{"formula": "Al₅RhMg", "sg": "P4/mmm, #123", "xc": "DFT (r2SCAN)", "elastic constant (C11) [GPa]": 186, "elastic constant (C12) [GPa]": 39.7, "elastic constant (C13) [GPa]": 79.6, "elastic constant (C33) [GPa]": 119, "elastic constant (C44) [GPa]": 60.3, "elastic constant (C66) [GPa]": 21.1}
{"formula": "Cu5In2S7", "sg": "C2", "xc": "DFT (r2SCAN)", "elastic constant (C44) [GPa]": 34.9, "elastic constant (C55) [GPa]": 21.6, "elastic constant (C66) [GPa]": 36.0, "elastic constant (C15) [GPa]": -12.2, "elastic constant (C25) [GPa]": 0.4, "elastic constant (C35) [GPa]": 10.1}
{"formula": "V₂CuCaO₇", "sg": "P2/c, #13", "xc": "DFT (r2SCAN)", "elastic constant (C44) [GPa]": 57.9, "elastic constant (C55) [GPa]": 16.5, "elastic constant (C66) [GPa]": 14.4, "elastic constant (C15) [GPa]": 0.8, "elastic constant (C25) [GPa]": 2.5, "elastic constant (C35) [GPa]": 7.4}
{"formula": "NiY₄Se₃", "sg": "Cmmm, #65", "xc": "DFT (r2SCAN)", "elastic constant (C44) [GPa]": 30.8, "elastic constant (C55) [GPa]": 64.4, "elastic constant (C66) [GPa]": 36.1}
{"formula": "In₄CuIrSc₂", "sg": "Amm2, #38", "xc": "DFT (r2SCAN)", "elastic constant (C44) [GPa]": 35.9, "elastic constant (C55) [GPa]": 56.4, "elastic constant (C66) [GPa]": 75.4}
{"formula": "Ba₅Ta₂O₁₁", "sg": "C2/c, #15", "xc": "DFT (r2SCAN)", "elastic constant (C46) [GPa]": 4.6}
{"formula": "Sc4AsSeS2", "sg": "P2/m", "xc": "DFT (r2SCAN)", "elastic constant (C46) [GPa]": 24.7}
{"formula": "Rb₂PdN₂O₄Cl₂", "sg": "Cmce, #64", "xc": "DFT (r2SCAN)", "elastic constant (C44) [GPa]": 8.9, "elastic constant (C55) [GPa]": 7.9, "elastic constant (C66) [GPa]": 6.2}
{"formula": "Mn5Ir", "sg": "Amm2", "xc": "DFT (r2SCAN)", "elastic constant (C44) [GPa]": 63.2, "elastic constant (C55) [GPa]": 35.5, "elastic constant (C66) [GPa]": 56.6}
{"formula": "C₆H₆BFO₂", "sg": "P2₁/c, #14", "xc": "r2SCAN+rVV10", "elastic constant (C11) [GPa]": 29.8, "elastic constant (C12) [GPa]": 10.1, "elastic constant (C13) [GPa]": 18.3, "elastic constant (C22) [GPa]": 36.1, "elastic constant (C23) [GPa]": 6.8, "elastic constant (C33) [GPa]": 24.5}
{"formula": "BaAgAu2Ga", "sg": "I-4m2", "xc": "DFT (r2SCAN)", "elastic constant (C11) [GPa]": 79.9, "elastic constant (C12) [GPa]": 52.4, "elastic constant (C13) [GPa]": 63.0, "elastic constant (C33) [GPa]": 85.9, "elastic constant (C44) [GPa]": 16.7, "elastic constant (C66) [GPa]": 9.3}
{"formula": "Au2SbAs", "sg": "R-3m", "xc": "DFT (r2SCAN)", "elastic constant (C11) [GPa]": 139, "elastic constant (C12) [GPa]": 77.3, "elastic constant (C13) [GPa]": 93.9, "elastic constant (C33) [GPa]": 114, "elastic constant (C44) [GPa]": 52.2, "elastic constant (C14) [GPa]": 31.4}
{"formula": "PdBi₂Li₈O₁₀", "sg": "C2/m, #12", "xc": "DFT (r2SCAN)", "elastic constant (C44) [GPa]": 56.6, "elastic constant (C55) [GPa]": 50.7, "elastic constant (C66) [GPa]": 69.8, "elastic constant (C15) [GPa]": -13.6, "elastic constant (C25) [GPa]": -1.8, "elastic constant (C35) [GPa]": 18.3}
{"formula": "AgZr2TeO8", "sg": "C2/m", "xc": "DFT (r2SCAN)", "elastic constant (C44) [GPa]": 59.9, "elastic constant (C55) [GPa]": 36.9, "elastic constant (C66) [GPa]": 42.5, "elastic constant (C15) [GPa]": 11.6, "elastic constant (C25) [GPa]": 13.9, "elastic constant (C35) [GPa]": -10.3}
{"formula": "FeCr₃Mo₂", "sg": "R3̄m, #166", "xc": "DFT (r2SCAN)", "elastic constant (C11) [GPa]": 375, "elastic constant (C12) [GPa]": 204, "elastic constant (C13) [GPa]": 172, "elastic constant (C33) [GPa]": 379, "elastic constant (C44) [GPa]": 75.0, "elastic constant (C14) [GPa]": 15.7}
{"formula": "C₆H₁₂Cl₆N₈O₂P₆", "sg": "P1̄, #2", "xc": "r2SCAN+rVV10", "elastic constant (C11) [GPa]": 24.3, "elastic constant (C12) [GPa]": 4.4, "elastic constant (C13) [GPa]": 12.0, "elastic constant (C22) [GPa]": 33.0, "elastic constant (C23) [GPa]": 1.2, "elastic constant (C33) [GPa]": 27.0}
{"formula": "AlGaS₃", "sg": "Cc, #9", "xc": "DFT (r2SCAN)", "elastic constant (C11) [GPa]": 58.1, "elastic constant (C12) [GPa]": 18.6, "elastic constant (C13) [GPa]": 17.4, "elastic constant (C22) [GPa]": 61.5, "elastic constant (C23) [GPa]": 22.9, "elastic constant (C33) [GPa]": 109}
{"formula": "CaMgPtSn", "sg": "Cmc21", "xc": "DFT (r2SCAN)", "elastic constant (C44) [GPa]": 35.2, "elastic constant (C55) [GPa]": 57.7, "elastic constant (C66) [GPa]": 33.3}
{"formula": "SrCaAl2Si2N6", "sg": "P1", "xc": "DFT (r2SCAN)", "elastic constant (C45) [GPa]": 2.3, "elastic constant (C46) [GPa]": -0.6, "elastic constant (C56) [GPa]": 16.8}
{"formula": "Ba2SrCa", "sg": "F-43m", "xc": "DFT (r2SCAN)", "elastic constant (C11) [GPa]": 14.2, "elastic constant (C12) [GPa]": 9.6, "elastic constant (C44) [GPa]": 13.2}
{"formula": "Be₂SrK₂F₈", "sg": "R3̄m, #166", "xc": "DFT (r2SCAN)", "elastic constant (C11) [GPa]": 74.4, "elastic constant (C12) [GPa]": 41.3, "elastic constant (C13) [GPa]": 29.8, "elastic constant (C33) [GPa]": 96.3, "elastic constant (C44) [GPa]": 25.6, "elastic constant (C14) [GPa]": -0.9}
{"formula": "InPd₂RuSc₄", "sg": "R3̄m, #166", "xc": "DFT (r2SCAN)", "elastic constant (C11) [GPa]": 163, "elastic constant (C12) [GPa]": 95.2, "elastic constant (C13) [GPa]": 75.1, "elastic constant (C33) [GPa]": 166, "elastic constant (C44) [GPa]": 38.9, "elastic constant (C14) [GPa]": -9.0}
{"formula": "fergusonite ytterbium niobate", "xc": "DFT (r2SCAN)", "elastic constant (C11) [GPa]": 245, "elastic constant (C12) [GPa]": 85.1, "elastic constant (C13) [GPa]": 165, "elastic constant (C22) [GPa]": 245, "elastic constant (C23) [GPa]": 84.8, "elastic constant (C33) [GPa]": 276}
{"formula": "NiCoZr₂", "sg": "P1̄, #2", "xc": "DFT (r2SCAN)", "elastic constant (C12) [GPa]": 132, "elastic constant (C13) [GPa]": 137, "elastic constant (C22) [GPa]": 207, "elastic constant (C23) [GPa]": 103, "elastic constant (C33) [GPa]": 209}